DFT-r2SCAN gives the titanium tungsten carbide TiWC (P3m1) a frequency of the lowest Γ-point optical mode (negative values denote imaginary frequencies) of 180.4 1/cm.
LDA (VWN) predicts that B2 MgAg has a density of states within about 0.2 eV of the Fermi energy of 0.274 states/eV per atom and a mean Fermi speed of 13.32 10⁵ m/s.
DFT-PBE gives the V-Pd compound V$_{5}$Pd (C2/m) a ΔE$_{f}$ of -0.1 eV per atom.
r2SCAN+rVV10 predicts that CsLi$_{2}$AgPo$_{2}$ (C2/m) has a bulk modulus of 20 GPa.
DFT-r2SCAN gives the sodium europium titanium oxide NaEuTi$_{2}$O$_{6}$ (Cm) a computed band gap of 0.3 eV.
PBE+D3(BJ) gives AlBP$_{2}$ (P$\bar{4}$m2) (under an applied pressure of 15 GPa) a computed band gap of 0.2 eV.
r2SCAN+rVV10 predicts that the barium titanium lead oxide Ba$_{2}$TiPbO$_{6}$ (Amm2) (-3% uniaxial deformation along [100]) (remark: doubtful) has a harmonic mean of the directional hole effective masses of 0.817 mₑ.
DFT-r2SCAN gives Ta2AsTe2 (R3m) a magnetization M of 0.0 μB/atom.